## YVO4 (space group I41/amd)
r2SCAN meta-GGA results
unit cell volume: 319.4 Å³
number of formula units Z: 4
volume per atom: 13.31 Å³